Na2HgSnSe4 (I-4) by r2SCAN+rVV10 → volume 30 Å3/atom
Ca2AgNi2V2O8(AsO4) (P21/c) by r2SCAN+U → volume 12 Å3/atom
Cd3S2Te (C2, monoclinic) by optB88-vdW → volume 26 Å3/atom
F8K5Tl (I-4, tetragonal) by r2SCAN → volume 16 Å3/atom
Al5GaN6 (P3m1, trigonal), [0001] axis strained uniaxially by -3% by r2SCAN → volume 10 Å3/atom
La3Mg3Zn8 (Immm, orthorhombic) by r2SCAN → volume 21 Å3/atom
GeO (P213) by vdW-DF-cx → volume 14 Å3/atom
SSe2Sr3 (P-3m1, trigonal), [1-100] axis strained uniaxially by +0.5% by HSE06 → volume 30 Å3/atom
BiMgSbSn (R3m, rhombohedral) by r2SCAN → volume 36 Å3/atom
AlGaZr (Pmma, orthorhombic) by r2SCAN+SOC → volume 18 Å3/atom
O6PuSr2U (P2_1/c, monoclinic) by r2SCAN+U → volume 16 Å3/atom
CuLi7N4Sr2 (Imm2, orthorhombic) by r2SCAN → volume 14 Å3/atom
Ga4B3N6Sb (R3m) by PET-OMat-S (machine-learned potential) → volume 11 Å3/atom
antiperovskite Mg3NSb, P = 6 GPa by HSE06 → volume 15 Å3/atom
Mn0.233Sc0.767Ni (Pm-3m), random alloy by r2SCAN → volume 15 Å3/atom
AlAsBN (Amm2, orthorhombic) by optB88-vdW → volume 17 Å3/atom